{"formula": "Sn2Cu3Ni3", "sg": "R3m, No. 160", "xc": "DFT (r2SCAN)", "volume of the conventional unit cell (hexagonal axes, 24 atoms) [Å³]": 318.3}
{"formula": "Al2SiO5", "sg": "Cmcm", "xc": "PET-MAD-S 1.6+D3(BJ) (machine-learned potential)", "volume of the conventional unit cell (Z = 4) [Å³]": 292.6, "volume per atom [Å³]": 9.142}
{"formula": "Ta2Ba2O7", "sg": "I4/mmm, No. 139", "xc": "r2SCAN+rVV10", "volume of the conventional unit cell (22 atoms) [Å³]": 338.4}
{"formula": "ZrPb2O6", "sg": "Pbcn, No. 60", "xc": "DFT (r2SCAN)", "volume of the conventional unit cell (Z = 4) [Å³]": 479.5}
{"formula": "ordered Mo0.75W0.25O2", "sg": "Pm-3m, No. 221", "xc": "hybrid DFT (HSE06)", "volume of the conventional unit cell [Å³]": 117.8, "number of atoms in the cell": 12}
{"formula": "tetragonal InAgS2", "xc": "hybrid DFT (HSE06)", "volume of the conventional unit cell (16 atoms) [Å³]": 397.1}
{"formula": "YInSc2N4", "sg": "R-3m, No. 166", "xc": "DFT-PBEsol", "volume of the conventional unit cell (hexagonal axes) [Å³]": 295.2, "number of atoms in the cell": 24}
{"formula": "Ga9Mn2Y3", "sg": "Immm, No. 71", "xc": "DFT (r2SCAN)", "volume of the conventional unit cell (28 atoms) [Å³]": 505.1}
{"formula": "PtSnO4", "sg": "Cmmm, No. 65", "xc": "HISS", "volume of the conventional unit cell (12 atoms) [Å³]": 133.8, "volume per atom [Å³]": 11.15}
{"formula": "CeBaCl5", "sg": "C2/c, No. 15", "xc": "r2SCAN+U", "volume of the conventional unit cell [Å³]": 766.6, "number of atoms in the cell": 28, "volume per atom [Å³]": 27.38}
{"formula": "SnLa2BaO6", "sg": "R-3, No. 148", "xc": "MACE-MPA-0 (machine-learned potential)", "volume of the conventional unit cell (hexagonal axes) [Å³]": 527.1, "number of atoms in the cell": 30, "volume per atom [Å³]": 17.57}
{"formula": "Cd2Si2As3P", "sg": "C2, No. 5", "xc": "hybrid DFT (HSE06)", "volume of the conventional unit cell [Å³]": 371.8, "number of formula units Z": 2}
{"formula": "ZnTi5Sb2", "sg": "I4/mcm, No. 140", "xc": "DFT (r2SCAN)", "volume of the conventional unit cell (32 atoms) [Å³]": 562.2}
{"formula": "CoFe3Rh8O16", "sg": "Cm", "xc": "r2SCAN+U", "volume of the conventional unit cell [Å³]": 625.5, "number of atoms in the cell": 56}
{"formula": "CrRuCo4Al2", "sg": "R-3m", "xc": "hybrid DFT (HSE06)", "remark": "doubtful: the cell isn't fully relaxed", "volume of the conventional unit cell (hexagonal axes) [Å³]": 302.6, "number of atoms in the cell": 24}
{"formula": "TaTiC2", "sg": "P4/mmm, No. 123", "xc": "DFT-PBEsol", "volume of the conventional unit cell [Å³]": 41.93, "number of atoms in the cell": 4}
{"formula": "GaHg3Sr4", "sg": "Pmm2, No. 25", "xc": "hybrid DFT (HSE06)", "volume of the conventional unit cell [Å³]": 268.3, "number of atoms in the cell": 8}
{"formula": "Zn3CaSeTe3", "sg": "R3m, No. 160", "xc": "DFT (LDA)", "volume of the conventional unit cell (hexagonal axes) [Å³]": 692.6, "number of atoms in the cell": 24}
{"formula": "Y3PdAl3Si2", "sg": "P-62m", "xc": "PET-OMat-S (machine-learned potential)", "volume of the conventional unit cell [Å³]": 175.7, "number of atoms in the cell": 9}
{"formula": "DyAl3C3", "sg": "R3m", "xc": "r2SCAN+rVV10", "volume of the conventional unit cell (hexagonal axes) [Å³]": 262.5, "number of formula units Z": 3}
{"formula": "FeCaSrBaO5", "sg": "Imm2, No. 44", "xc": "WC", "remark": "doubtful", "volume of the conventional unit cell (Z = 2) [Å³]": 245.8, "volume per atom [Å³]": 13.66}
{"formula": "BaAl2Ge", "sg": "Pm", "xc": "DFT (r2SCAN)", "volume of the conventional unit cell [Å³]": 399.4, "number of formula units Z": 4, "volume per atom [Å³]": 24.96}
{"formula": "Co4AlFe3", "sg": "Im-3m", "xc": "DFT-PBE", "volume of the conventional unit cell (Z = 2) [Å³]": 184.6}
{"formula": "In2Al3AsSb4", "sg": "R3m", "xc": "r2SCAN+D3(BJ)", "volume of the conventional unit cell (hexagonal axes) [Å³]": 895.9, "number of atoms in the cell": 30, "volume per atom [Å³]": 29.86}